Calculated properties

rev-vdW-DF2 predicts that Bi2SnSe4 (R-3m) has a net magnetic moment per f.u. of 0.00 μB.
WC gives ZrTiMn<sub>4</sub> intermetallic (F-43m) a net moment of 2.35 μB/formula unit.
PBE gives AlCo3 (Pm-3m) a magnetic moment per formula unit of 3.86 μB.
r²SCAN gives tetragonal perovskite SrRuO<sub>3</sub> (I4/mcm) a net magnetic moment per f.u. of 2.00 μB.
r²SCAN gives tetragonal YMn4Al8 (No. 139) a magnetic moment of 0.00 μB per formula unit.
r²SCAN gives Cs<sub>2</sub>Fe<sub>2</sub>O<sub>3</sub>Se (R32) a net moment per formula unit of 0.00 μB.
HSEsol gives Sn<sub>2</sub>P<sub>2</sub>S<sub>6</sub> (Cmc2<sub>1</sub>) a total spin moment of 0.00 μB/formula unit.
r²SCAN gives silver sulfide (Ag<sub>2</sub>S) (Cmcm) a net moment per formula unit of 0.00 μB.
r²SCAN predicts that Cs2Cu2CrTe4 (C2/m) has a total moment μ<sub>tot</sub> of 2.83 μB per formula unit.
PBE+D2 predicts that CoNiAl intermetallic (P3m1) (remark: another spin order may be lower) has a magnetic moment per formula unit of 1.55 μB.
LDA gives cesium iridium bromide (Cs<sub>2</sub>IrBr<sub>5</sub>) (P4/mmm) a net moment of 0.00 μB/formula unit.
r²SCAN gives Mn5Ir3 (Cmmm) (remark: the magnetic order is undecided) a net moment of 3.55 μB/formula unit.
r2SCANh gives TiSn2O4 (P42/mbc) a net magnetic moment per f.u. of 0.00 μB.
HSE06 gives NiPtPdCu intermetallic (F-43m) (remark: another spin order may be lower) a magnetic moment per formula unit of 1.68 μB.
r²SCAN predicts that LiGe3P3 (Pmc21) has a net magnetic moment of 0.00 μB/formula unit.
r²SCAN gives Gd2Cu6P5 (I4/mmm) (remark: the magnetic order is undecided) a net moment of 13.98 μB/formula unit.